Computed values

1. Tb3Co2Ge7 (Cmmm): r²SCAN volume 18.1 Å³ per atom
2. trigonal ordered Ga0.5Al0.5Te0.5S0.5 (P3m1): DFT-LDA volume 24.9 Å³ per atom
3. orthorhombic Ge2Hf10Sn4TiZr (Imm2): GGA-PBEsol volume 20.5 Å³ per atom
4. cubic B12BaSn (Fm-3m): r²SCAN volume 10.8 Å³ per atom
5. tetragonal CoPt8 (I4/mmm), (001) in-plane biaxial strain of -0.75%: HSE03 volume 14.9 Å³ per atom
6. Ti6InSb (Amm2): r²SCAN volume 18.0 Å³ per atom
7. La2Er2Mg2InAl (P-4m2): r²SCAN volume 27.4 Å³ per atom
8. GdGa0.625Al0.375O3 (Pnma), chemically disordered alloy: r²SCAN volume 10.9 Å³ per atom
9. monoclinic As2Ba5 (C2/c): r2SCAN+rVV10 volume 42.0 Å³ per atom
10. orthorhombic Ca4IrSr (Immm): r²SCAN volume 38.4 Å³ per atom
11. monoclinic BiS3Sc (P21/m): MACE-MPA-0 (machine-learned potential) volume 26.0 Å³ per atom
12. orthorhombic ordered Sn0.25Ge0.75Se0.75Te0.125S0.125 (Imm2): HSE volume 24.3 Å³ per atom